Q: What does r²SCAN give for Sr4Sn5Ge2 in P2/m?
A: The Sr 4d projected DOS at the Fermi level (states/eV per Sr atom) is 0.39, the Sn 5s projected DOS at the Fermi level (states/eV per Sn atom) is 0.059, the Sn 5p projected DOS at the Fermi level (states/eV per Sn atom) is 0.40, the Ge 4s projected DOS at the Fermi level (states/eV per Ge atom) is 0.073 and the Ge 4p projected DOS at the Fermi level (states/eV per Ge atom) is 0.28.

Task: estimate the r2SCAN+DMFT at 600 K with no U on the anions, paramagnetic, at long wavelengths result for TaVO4 in I4_1md (double counting: following, bands: r2scan, kelvin: 600, wavelength: 633).
Answer: DMFT refractive index n in the long-wavelength limit 2.45

Task: estimate the PBEsol result for Ni5Ge in Cmme (spins alternating (110) planes).
Answer: magnetization M 0.00 Bohr magnetons per atom

Q: What does r²SCAN give for Au4Sb in Imma?
A: The atomic volume is 19.4 Å^3/atom.

Q: What does r²SCAN give for Zr4Zn2S in C2/m?
A: The spectral width of the indefinite-permittivity range is 0.00 eV and the mean imaginary dielectric constant ε₂ due to interband transitions at wavelengths of 800 to 2500 nm is 30.

Q: What does r²SCAN give for ordered Cu2GeSe1.5S1.5 in Pmm2 (2 + 2 superlattice)?
A: The atomic volume is 19.9 Å^3/atom.

Task: estimate the r2SCAN+rVV10 result for C10H10F2S2 in P-1.
Answer: energy above the ground-state hull 178 meV per atom, cohesive energy of the solid 4.73 eV atom⁻¹ and density ρ 1.61 g/cm3

Q: What does r2SCAN+rVV10 give for In2SnBi2 in C2/m?
A: The elastic tensor component C44 is 3.0 GPa, the elastic tensor component C55 is 2.4 GPa, the elastic tensor component C66 is 10.3 GPa, the elastic tensor component C15 is -3.0 GPa, the elastic tensor component C25 is 2.1 GPa and the elastic tensor component C35 is 2.5 GPa.

Task: estimate the r2SCAN+rVV10 result for NbBi in Pmma.
Answer: atomic volume 25.2 Å^3/atom

Task: estimate the r²SCAN result for magnesium potassium phosphate in P2_1/c.
Answer: conduction-band density-of-states effective mass 0.52 m_0, conduction-band effective DOS at 300 K 9.5e+18 cm⁻³, spacing of the two lowest CBs 0.27 eV, valence-band density-of-states effective mass 22 m_0, NV (300 K) 2.5e+21 cm⁻³ and energy spacing of the two uppermost valence bands 0.00 eV

Q: What does r2SCAN+U give for ZnNi2O3(O2) in C2/m?
A: The bulk modulus is 46 GPa.

Q: What does r2SCAN with HSE06 band edges give for interstitial Mg in Mg6SeS5 in C2/m (remark: further charges may be stable)?
A: The PL band width W(300 K) for hole capture by the +1 state is 0.53 eV.